First-principles data

C2 N1 Ti3 in #71 by SevenNet-0 (machine-learned potential) -> cell volume 119.5 Å³, number of formula units Z 2
Ba2 Bi2 Sn1 in #71 by r²SCAN+SOC -> cell volume (10 atoms) 384.6 Å³
C1 N3 V4 in #25 by MACE-MPA-0 (machine-learned potential) -> cell volume 71.51 Å³, number of atoms in the cell 8
GeHf2O6 in C2 by GGA-PBE -> cell volume (18 atoms) 381.0 Å³
Mn2AuN in P63/mmc by r²SCAN -> cell volume 103.3 Å³, number of atoms in the cell 8
YbAgGe in P-62m by r²SCAN+rVV10 -> cell volume 182.2 Å³, number of formula units Z 3
Cu1 Mo1 Rh2 in #139 by r²SCAN -> cell volume (8 atoms) 108.8 Å³, volume per atom 13.60 Å³
Cr3Si-type Nb3Sb by PET-OMat-S (machine-learned potential) -> cell volume (Z = 2) 150.5 Å³
Hg1 Mg7 S6 Se2 in #156 by GGA-PBEsol -> cell volume (16 atoms) 380.3 Å³
Pb1 S4 W1 in #88 by GGA-PBE -> cell volume (Z = 4) 646.4 Å³
Ag2 F7 Tl1 V1 in #74 by PBE+U -> cell volume 752.8 Å³, number of atoms in the cell 44
zinc-blende SiGe in F-43m by GGA-PBEsol -> cell volume 171.6 Å³, number of atoms in the cell 8
Fe2P-type Pt2Ge in P-62m by r²SCAN -> cell volume (9 atoms) 139.5 Å³
Hf1 Mg1 O3 in #148 by r²SCAN -> cell volume (hexagonal axes) 343.8 Å³, number of formula units Z 6
As2 Au1 Na5 in #166 by MACE-MPA-0 (machine-learned potential) -> cell volume (hexagonal axes) 569.0 Å³, number of atoms in the cell 24, volume per atom 23.71 Å³
Al1 In1 N2 in #26 by MACE-MPA-0 (machine-learned potential) -> cell volume 104.2 Å³, number of formula units Z 2
LiRhIn2 in Fm-3m by MACE-MPA-0 (machine-learned potential) -> cell volume (16 atoms) 279.1 Å³
HfVN2 in I41/amd by r²SCAN -> cell volume (Z = 4) 170.6 Å³
P1 Ru1 V1 in #62 by r²SCAN -> cell volume 159.0 Å³, number of formula units Z 4
Br8 Cs1 H2 Pu1 in #2 by r²SCAN+rVV10 -> cell volume (12 atoms) 367.1 Å³, volume per atom 30.59 Å³
Ga1 O4 Sb1 in #30 by PET-OMat-S (machine-learned potential) -> cell volume 132.7 Å³, number of atoms in the cell 12
Nb1 Te4 W1 in #8 by r²SCAN+rVV10 -> cell volume (Z = 2) 313.6 Å³
Mn2IrAl in Cmcm by r²SCAN -> cell volume (16 atoms) 222.9 Å³
Ca2 N2 S1 in #15 by GGA-PBEsol -> cell volume 336.7 Å³, number of formula units Z 4
Ge1 Te1 Zr1 in #129 by GGA-PBE -> cell volume (6 atoms) 137.7 Å³
H6 Ni2 U1 in #191 by r²SCAN -> cell volume (9 atoms) 69.93 Å³
AgInAsCl in P3m1 by r²SCAN -> cell volume 112.4 Å³, number of atoms in the cell 4
AuPSe4 in P-1 by optB88-vdW -> cell volume 352.0 Å³, number of atoms in the cell 12
YBiSe in P4/nmm by r²SCAN -> cell volume (Z = 2) 162.5 Å³
Co1 Ge1 Mg2 O4 in #160 by GGA-PBE -> cell volume (hexagonal axes) 252.2 Å³, number of formula units Z 3
In1 N5 Sc4 in #87 by r²SCAN -> cell volume (20 atoms) 232.6 Å³, volume per atom 11.63 Å³
Mn3Rh4PdAgIn3 in I-4m2 by r²SCAN -> cell volume 380.2 Å³, number of atoms in the cell 24